| Compound | Space group | Method | Remark | Result |
|---|---|---|---|---|
| HgMg4Te5 | R3m, #160 | MACE-MPA-0 (machine-learned potential) | - | unit cell volume (hexagonal axes) 1049 Å³; number of formula units Z 3 |
| CaIrGa4 | Pmma | r2SCAN meta-GGA | - | conventional cell volume 219.1 Å³; number of atoms in the cell 12 |
| AgErTe2 | P-42_1m, #113 | r²SCAN+rVV10 | - | cell volume V 229.2 Å³; number of atoms in the cell 8; volume per atom 28.65 Å³ |
| (PH4)Br·3HF | R3 | r²SCAN+rVV10 | - | unit cell volume (hexagonal axes, 36 atoms) 422.3 Å³ |
| magnesium orthosilicate | I-42d, #122 | r2SCAN meta-GGA | - | conventional cell volume 309.7 Å³; number of formula units Z 4 |
| AgBr3Cd | R3c, #161 | DFT (PBEsol) | - | cell volume V (hexagonal axes) 800.7 Å³; number of atoms in the cell 30 |
| PdZrTe2 | P3m1 | r2SCAN meta-GGA | - | unit cell volume (Z = 1) 106.4 Å³; volume per atom 26.59 Å³ |
| B1 zirconium nitride | - | WC | - | volume of the unit cell 95.35 Å³; number of formula units Z 4 |
| potassium nonachlorodimolybdate(III) | R3, #146 | r2SCAN meta-GGA | - | unit cell volume (hexagonal axes, 42 atoms) 1118 Å³ |
| manganese phosphorus triselenide | R-3, #148 | revTPSS | it relaxed far from the starting structure | volume of the unit cell (hexagonal axes, 30 atoms) 891.9 Å³ |
| BaPtSiZn2 | I4mm, #107 | r²SCAN+SOC | - | cell volume V 205.8 Å³; number of atoms in the cell 10 |
| Al3InGa2As2P4 | C2 | r2SCAN meta-GGA | - | unit cell volume (Z = 2) 528.1 Å³; volume per atom 22.00 Å³ |
| As2GaIn | R-3m, #166 | PBE+D4 | - | volume of the conventional unit cell (hexagonal axes) 250.4 Å³; number of formula units Z 3; volume per atom 20.87 Å³ |
| PbTe2Zn | P6_3mc, #186 | PET-OMat-S (machine-learned potential) | - | cell volume V (Z = 2) 302.9 Å³ |
| ordered Mg0.25Zn0.75Te | I-42m, #121 | r2SCAN meta-GGA | - | unit cell volume 477.4 Å³; number of atoms in the cell 16 |
| BaPo | P63/mmc | r²SCAN+rVV10 | - | cell volume (8 atoms) 367.8 Å³; volume per atom 45.98 Å³ |
| MgSiN2 | P-6m2 | PET-MAD-S 1.6 (machine-learned potential) | - | unit cell volume (4 atoms) 53.55 Å³ |
| Na4PbSe6Si2 | C2, #5 | r²SCAN+rVV10 | - | cell volume V 641.9 Å³; number of atoms in the cell 26 |
| Ni2AlBi | Pmn21 | DFT-LDA | - | volume of the conventional unit cell (Z = 2) 119.8 Å³ |
| F2Na5P | P4/mmm, #123 | PBE+D3(BJ) | - | conventional cell volume 160.0 Å³; number of atoms in the cell 8 |
| MgO2V | R-3m, #166 | r²SCAN+U | - | conventional cell volume (hexagonal axes, Z = 3) 115.9 Å³ |
| HfN2Pb | P4/nmm, #129 | r2SCAN meta-GGA | - | unit cell volume (8 atoms) 129.0 Å³; volume per atom 16.13 Å³ |
| Cl2Ni2O5Sr3 | I4/mmm, #139 | r2SCAN meta-GGA | - | unit cell volume 359.8 Å³; number of atoms in the cell 24 |
| BrI2Li3 | Imm2, #44 | DFT (PBEsol) | - | conventional cell volume (Z = 2) 349.9 Å³; volume per atom 29.16 Å³ |